KCO2H [Cmcm, #63] was studied in DFT-LDA, where its unit cell volume equals 244.5 Å³ and its number of atoms in the cell equals 20.
Within r2SCAN meta-GGA, Cs8Mg4(TeO4)(SeO4)7·24H2O [P1, #1] is found to have a unit cell volume (124 atoms) of 1544 Å³ and a volume per atom of 12.45 Å³.
Within r2SCAN meta-GGA, Ga2BN2P [Imm2] is found to have a unit cell volume of 139.2 Å³ and a number of atoms in the cell of 12.
Within GGA-PBEsol, Y2FePt3Si4 [P-4m2] is found to have a unit cell volume of 162.7 Å³ and a number of atoms in the cell of 10.
LiRhGa2 [Fm-3m, #225] was studied in AM05, where its unit cell volume (Z = 4) equals 213.9 Å³ and its volume per atom equals 13.37 Å³.
Within GGA-PBE, Cu2InGaO4 [P-6m2] is found to have a unit cell volume of 204.8 Å³ and a number of atoms in the cell of 16.
Within r2SCAN+rVV10, zinc-blende GaAs [F-43m] is found to have a unit cell volume (Z = 4) of 180.0 Å³ and a volume per atom of 22.50 Å³.
Within r2SCAN+rVV10, CsCuF3 [P4/mbm] is found to have a unit cell volume (10 atoms) of 157.5 Å³ and a volume per atom of 15.75 Å³.
RbMnBi [P4/nmm, #129] was studied in r2SCAN+rVV10, where its unit cell volume equals 197.2 Å³ and its number of atoms in the cell equals 6.
Within DFT-LDA, Pb2ZrGeN4 [Cm] is found to have a unit cell volume (Z = 2) of 250.2 Å³ and a volume per atom of 15.64 Å³.
CoPd4Ni2Au [P4mm, #99] was studied in GGA-PBEsol, where its unit cell volume equals 107.5 Å³, its number of formula units Z equals 1 and its volume per atom equals 13.43 Å³.
Within SevenNet-l3i5 (machine-learned potential), CdInScO4 [R3m, #160] is found to have a unit cell volume (hexagonal axes, Z = 3) of 298.8 Å³.
Within r2SCAN meta-GGA, Fe2Ga [Pnma, #62] is found to have a unit cell volume (12 atoms) of 150.2 Å³.
Pt3Ga2Sn [P21/m, #11] was studied in r2SCAN meta-GGA, where its unit cell volume equals 217.4 Å³ and its number of atoms in the cell equals 12.
Al2InGaO6 [P-6m2, #187] was studied in PET-OMat-S (machine-learned potential), where its unit cell volume equals 112.3 Å³ and its number of atoms in the cell equals 10.
AgGaSe2O8 [C2/m, #12] was studied in r2SCAN meta-GGA, where its unit cell volume equals 319.7 Å³ and its number of formula units Z equals 2.
Within PET-OMat-S (machine-learned potential), GdY2Zn6Al6 [Fmmm, #69] is found to have a unit cell volume of 1118 Å³, a number of formula units Z of 4 and a volume per atom of 18.64 Å³.
V2Mn2Ga [Pm, #6] was studied in r2SCAN meta-GGA, where its unit cell volume equals 135.6 Å³ and its number of atoms in the cell equals 10.
Within r2SCAN+rVV10, CuP4Se3Cl [P21/c, #14] is found to have a unit cell volume (36 atoms) of 864.0 Å³.
TiBr2 [P63/mmc, #194] was studied in optB86b-vdW, where its unit cell volume (Z = 2) equals 135.9 Å³ and its volume per atom equals 22.65 Å³.
CdThN2 [R-3m, #166] was studied in r2SCAN meta-GGA, where its unit cell volume (hexagonal axes, Z = 3) equals 235.2 Å³ and its volume per atom equals 19.60 Å³.
LiLaO2 [I41/amd] was studied in r2SCAN meta-GGA, where its unit cell volume equals 254.9 Å³ and its number of formula units Z equals 4.
Hg2STe [R3m, #160] was studied in Stillinger-Weber (force field), where its unit cell volume (hexagonal axes) equals 348.2 Å³, its number of formula units Z equals 3 and its volume per atom equals 29.02 Å³.
Within r2SCANh, Mg32C15Sb [Im-3m, #229] is found to have a unit cell volume of 1335 Å³ and a number of formula units Z of 2.
Within r2SCAN meta-GGA, fluorite-type CoSi2 [Fm-3m] is found to have a unit cell volume (12 atoms) of 150.1 Å³.
SrZn4S5 [C2/m, #12] was studied in r2SCAN meta-GGA, where its unit cell volume (20 atoms) equals 377.0 Å³.
TlSeS [P21/c, #14] was studied in MS-B86bl, where its unit cell volume equals 378.9 Å³, its number of formula units Z equals 4 and its volume per atom equals 31.57 Å³.
C15H11IO2S [P-1, #2] was studied in r2SCAN+rVV10, where its unit cell volume equals 655.8 Å³ and its number of atoms in the cell equals 60.
SrRh4Ge6 [I-42m, #121] was studied in r2SCAN meta-GGA, where its unit cell volume (22 atoms) equals 393.4 Å³ and its volume per atom equals 17.88 Å³.
Within BEEF-vdW, AgCu5 [P4/mmm] is found to have a unit cell volume (Z = 1) of 80.42 Å³.
Within r2SCAN+rVV10, Sr3MgO [Pm-3m, #221] is found to have a unit cell volume (5 atoms) of 148.1 Å³ and a volume per atom of 29.63 Å³.
Within rSCAN, HfCu2In [Fm-3m] is found to have a unit cell volume (16 atoms) of 256.1 Å³ and a volume per atom of 16.00 Å³.